Simulation summary

We ran r²SCAN on LiGa(SeO3)2 (I-42d) and found that its ΔEf is -1.41 eV per atom.
We ran r2SCAN+SOC on HgTl2PbBr4 (C2/m) and found that its ΔEf is -0.89 eV per atom.
When Sc3InO (Cm) is calculated with r²SCAN, the ΔEf is -1.52 eV per atom.
When SbTe5 (P2/m) is calculated with HSE, the ΔEf is 0.03 eV per atom.
We ran GGA-PBEsol on BaCaCu (P4/nmm) and found that its ΔEf is 0.04 eV per atom.
We ran r²SCAN on Sm2Pt3Ge5 (Ibam) and found that its ΔEf is -0.87 eV per atom.
We ran SOGGA11 on Mg5Y3 (I4/mmm) and found that its ΔEf is -0.09 eV per atom.
We ran r²SCAN on NaTiIO6 (P-31c) and found that its ΔEf is -1.62 eV per atom.
When Ba2ZnBiAs (P21/m) is calculated with r2SCAN+rVV10, the ΔEf is -1.03 eV per atom.
We ran r2SCAN+U on BaFe2Nb2O9 (Fmm2) and found that its ΔEf is -2.57 eV per atom.
We ran PET-OMat-S (machine-learned potential) on YCuAg3Zn2 (Fmm2) and found that its ΔEf is -0.21 eV per atom.
We ran r2SCAN+rVV10 on C10H15Cl (P-1) and found that its ΔEf is -0.17 eV per atom.